Q: What does rVV10 give for CoB in No. 62?
A: The Co spin moment is 0.00 μ_B.

Task: estimate the DFT-r2SCAN result for CoBr$_{2}$ in No. 164.
Answer: Co spin moment 2.59 μ_B
In the lab, CoBr2 (P-3m1) shows an ordered moment of 2.8 μB (hexagonal, for Co, neutron diffraction).